Computed values

formula	symmetry	functional	mean atomic volume [Å^3/atom]
Pb₂RuC₆N₆	P3̄, no. 147	r²SCAN+rVV10	16